First-principles data

Compound  Space group  Case  Functional  Surface IP [eV]
MgCdS₂  R3m, No. 160  (112̄0) surface plane, slab thickness = 6.1 Å  HSE06@PBE  6.8